First-principles data

monoclinic ordered Na2.5Li0.5FeCO7P (space group Pm) | r²SCAN+U | electron mass (along b): 7.5 m_e | electron mass (at 3° from the normal to the bc plane): 8.7 m_e | electron mass (at 3° from c): 14 m_e
MgTiMoO6 (space group P42nm) | r2SCAN (remark: has imaginary modes; without LO-TO splitting) | top optical phonon: 865 cm-1